According to r²SCAN, WTaCSi (P3m1) (on the lattice of WMoCSi) has a density of electronic states g(E) within roughly 0.2 eV on either side of the Fermi level of 0.607 states/eV per atom, a Fermi velocity averaged over the Fermi surface of 2.945 10⁵ m/s, an unscreened plasma energy averaged over polarisation directions of 3.735 eV, a ħω_p,ab of 3.595 eV, an intraband plasma energy for polarisation parallel to the c axis of 4.001 eV and an orientationally averaged ρλ figure of merit of 11.83 10⁻¹⁶ Ω m². According to PBEsol, Ti3AlB (Pm-3m) (on the lattice of Ti3AlC) has a density of electronic states g(E) within roughly 0.2 eV on either side of the Fermi level of 0.549 states/eV per atom, an unscreened plasma energy averaged over polarisation directions of 3.486 eV and an orientationally averaged ρλ figure of merit of 14.00 10⁻¹⁶ Ω m².